Computed values

We ran r2SCAN meta-GGA on Li₂MnZrS₄ (lithium manganese zirconium sulfide) (P2/m, #10) and found that its quadrupole coupling size (Zr) is 18.7 MHz and its highest NQR line (Zr) is 5.59 MHz.
When intermetallic ZnGa₈Al₂ (C2/m, #12) is calculated with r2SCAN meta-GGA, the quadrupole coupling size (Al) is 1.68 MHz and the highest NQR line (Al) is 0.471 MHz.
When NbCuIn2 (P4/mmm) is calculated with r2SCAN meta-GGA, the quadrupole coupling size (Cu) is 19.4 MHz, the highest NQR line (Cu) is 9.70 MHz, the field gradient Vzz (In) is 15.0 ×10²¹ V/m², the field gradient's asymmetry (In) is 0.35, the quadrupole coupling size (In) is 281 MHz and the highest NQR line (In) is 46.3 MHz.
When BaPdSnSb (barium palladium tin antimonide) (Cmcm, #63) is calculated with r2SCAN+rVV10, the quadrupole coupling size (Pd) is 9.36 MHz, the highest NQR line (Pd) is 2.81 MHz, the field gradient Vzz (Sn) is -13.4 ×10²¹ V/m², the field gradient's asymmetry (Sn) is 0.28, the field gradient Vzz (Sb) is -31.4 ×10²¹ V/m² and the field gradient's asymmetry (Sb) is 0.76.
We ran r2SCAN meta-GGA on Sr3GaAlSi2 (Imm2) and found that its quadrupole coupling size (Al) is 4.16 MHz and its highest NQR line (Al) is 1.16 MHz.
When Sc₅Sb₂As₂ (Cmce, #64) is calculated with r2SCAN meta-GGA, the quadrupole coupling size (As) is 8.67 MHz and the highest NQR line (As) is 4.49 MHz.
When CsYZnCl₆ (cesium yttrium zinc chloride) (P312, #149) is calculated with r2SCAN+rVV10, the quadrupole coupling size (Cl) is 11.1 MHz and the highest NQR line (Cl) is 6.33 MHz.
When Mg₂PtGe (magnesium platinum germanide) (P6₃/mmc, #194) is calculated with r2SCAN meta-GGA, the quadrupole coupling size (Ge) is 70.3 MHz and the highest NQR line (Ge) is 11.7 MHz.
We ran r2SCAN+rVV10 on NaBaTaSe₄ (sodium barium tantalum selenide) (P2₁/m, #11) and found that its quadrupole coupling size (Ba) is 29.0 MHz, its highest NQR line (Ba) is 14.8 MHz, its field gradient Vzz (Ta) is -9.04 ×10²¹ V/m², its field gradient's asymmetry (Ta) is 0.95, its quadrupole coupling size (Ta) is 693 MHz and its highest NQR line (Ta) is 134 MHz.
When Ti₄Sn₂CN (P3̄m1, #164) is calculated with r2SCAN meta-GGA, the quadrupole coupling size (N) is 0.173 MHz and the highest NQR line (N) is 0.129 MHz.
We ran r2SCAN+U on Cs₄LaNp₃O₁₂ (cesium lanthanum neptunium oxide) (I4/mmm, #139) and found that its quadrupole coupling size (La) is 37.5 MHz and its highest NQR line (La) is 8.04 MHz.
When TiPdSb (P-62m) is calculated with r2SCAN meta-GGA, the quadrupole coupling size (Pd) is 11.7 MHz and the highest NQR line (Pd) is 3.11 MHz.
When CsBeAs (cesium beryllium arsenide) (C2/m, #12) is calculated with r2SCAN+rVV10, the quadrupole coupling size (Be) is 1.08 MHz, the highest NQR line (Be) is 0.542 MHz, the field gradient Vzz (As) is 3.63 ×10²¹ V/m², the field gradient's asymmetry (As) is 0.37, the quadrupole coupling size (As) is 27.3 MHz and the highest NQR line (As) is 14.0 MHz.
We ran r2SCAN meta-GGA on intermetallic Mg₈RuCu₂ (Immm, #71) and found that its quadrupole coupling size (Cu) is 5.37 MHz and its highest NQR line (Cu) is 2.70 MHz.
When CuNbF₆ (copper niobium fluoride) (R3̄, #148) is calculated with r2SCAN meta-GGA, the quadrupole coupling size (Nb) is 1.64 MHz, the highest NQR line (Nb) is 0.273 MHz, the field gradient Vzz (F) is 5.85 ×10²¹ V/m² and the field gradient's asymmetry (F) is 0.26.
We ran r2SCAN meta-GGA on α-BiAsO₄ and found that its quadrupole coupling size (As) is 46.7 MHz and its highest NQR line (As) is 26.9 MHz.
When SrCa₂Pd₇B₂ (strontium calcium palladium boride) (R3̄m, #166) is calculated with r2SCAN meta-GGA, the quadrupole coupling size (Ca) is 0.510 MHz, the highest NQR line (Ca) is 0.109 MHz, the field gradient Vzz (B) is -0.50 ×10²¹ V/m², the field gradient's asymmetry (B) is 0.00, the quadrupole coupling size (B) is 0.488 MHz and the highest NQR line (B) is 0.244 MHz.
When Zn₂NiMn₃O₈ (zinc nickel manganese oxide) (C2/m, #12) is calculated with r2SCAN+U, the quadrupole coupling size (Ni) is 9.01 MHz and the highest NQR line (Ni) is 4.59 MHz.
When TiSnNbO₆ (titanium tin niobium oxide) (P3̄1c, #163) is calculated with r2SCAN+U, the quadrupole coupling size (O) is 4.26 MHz and the highest NQR line (O) is 1.24 MHz.
We ran r2SCAN+U+rVV10 on Cs2VCl5F (I4mm) and found that its quadrupole coupling size (V) is 6.32 MHz, its highest NQR line (V) is 1.35 MHz, its field gradient Vzz (F) is 5.27 ×10²¹ V/m² and its field gradient's asymmetry (F) is 0.00.
We ran r2SCAN meta-GGA on SrCu₃S₃ (strontium copper sulfide) (R3̄, #148) and found that its quadrupole coupling size (Cu) is 6.85 MHz, its highest NQR line (Cu) is 3.48 MHz, its field gradient Vzz (S) is -2.17 ×10²¹ V/m², its field gradient's asymmetry (S) is 0.39, its quadrupole coupling size (S) is 3.64 MHz and its highest NQR line (S) is 1.86 MHz.
When intermetallic Y₈CuAl₂ (C2/m, #12) is calculated with r2SCAN meta-GGA, the quadrupole coupling size (Al) is 4.18 MHz and the highest NQR line (Al) is 1.15 MHz.
When intermetallic Ti₂NbMo (C2/m, #12) is calculated with r2SCAN meta-GGA, the quadrupole coupling size (Mo) is 2.15 MHz and the highest NQR line (Mo) is 0.576 MHz.
When RbGeB₃O₇ (Pna2₁, #33) is calculated with r2SCAN meta-GGA, the quadrupole coupling size (Ge) is 25.7 MHz and the highest NQR line (Ge) is 4.01 MHz.
We ran r2SCAN+rVV10 on C₁₁H₂₄BrNO₂ (P1̄, #2) and found that its quadrupole coupling size (Br) is 47.8 MHz and its highest NQR line (Br) is 24.0 MHz.
We ran r2SCAN meta-GGA on intermetallic TiTaMn₄ (F4̄3m, #216) and found that its quadrupole coupling size (Ta) is 79.8 MHz, its highest NQR line (Ta) is 17.1 MHz, its field gradient Vzz (Mn) is -1.78 ×10²¹ V/m², its field gradient's asymmetry (Mn) is 0.06, its quadrupole coupling size (Mn) is 14.2 MHz and its highest NQR line (Mn) is 4.27 MHz.
When MgGa₂P₂ (magnesium gallium phosphide) (P6₃/mmc, #194) is calculated with r2SCAN meta-GGA, the quadrupole coupling size (Ga) is 25.9 MHz, the highest NQR line (Ga) is 13.0 MHz, the field gradient Vzz (P) is -1.35 ×10²¹ V/m² and the field gradient's asymmetry (P) is 0.00.
When Mg(ClO₄)₂·2H₂O (C2/m, #12) is calculated with r2SCAN+rVV10, the quadrupole coupling size (H) is 0.287 MHz, the highest NQR line (H) is 0.225 MHz, the field gradient Vzz (Cl) is -2.03 ×10²¹ V/m², the field gradient's asymmetry (Cl) is 0.46, the quadrupole coupling size (Cl) is 4.01 MHz and the highest NQR line (Cl) is 2.07 MHz.
When Sc₄AuSbO (Cmcm, #63) is calculated with r2SCAN meta-GGA, the quadrupole coupling size (O) is 1.61 MHz and the highest NQR line (O) is 0.484 MHz.
When intermetallic TaMn₄Al (F4̄3m, #216) is calculated with r2SCAN meta-GGA, the quadrupole coupling size (Mn) is 23.9 MHz, the highest NQR line (Mn) is 6.49 MHz, the field gradient Vzz (Al) is -0.33 ×10²¹ V/m², the field gradient's asymmetry (Al) is 0.00, the quadrupole coupling size (Al) is 1.18 MHz and the highest NQR line (Al) is 0.355 MHz.
When BaIr2GaGe (I4mm) is calculated with r2SCAN meta-GGA, the quadrupole coupling size (Ga) is 24.9 MHz, the highest NQR line (Ga) is 12.5 MHz, the field gradient Vzz (Ge) is 4.66 ×10²¹ V/m², the field gradient's asymmetry (Ge) is 0.00, the quadrupole coupling size (Ge) is 22.1 MHz and the highest NQR line (Ge) is 3.68 MHz.
We ran r2SCAN meta-GGA on LaLuNi2Al4 (Amm2) and found that its quadrupole coupling size (Lu) is 1710 MHz and its highest NQR line (Lu) is 349 MHz.